Computed values

TlEr3Te2 (Immm); r2SCAN+rVV10 (remark: 4f moments left out); total magnetic moment: 0.00 μB per formula unit
SrZnTaN3 (Cc); HSE06; total magnetic moment: 0.00 μB per formula unit
NiSeO3 (Pnma); HSE06 (remark: not the ground state); total magnetic moment: 2.0 μB per formula unit
Cs2MoF5 (P4/mmm); LDA (remark: not the ground state); total magnetic moment: 3.00 μB per formula unit
AuCu3-type PuPt3; r2SCAN+SOC (remark: doubtful); total magnetic moment: 4.15 μB per formula unit
cubic BaF2 (Fm-3m); r2SCAN+rVV10; total magnetic moment: 0.00 μB per formula unit
CaIr3Si2 (P6/mmm); r2SCAN; total magnetic moment: 0.00 μB per formula unit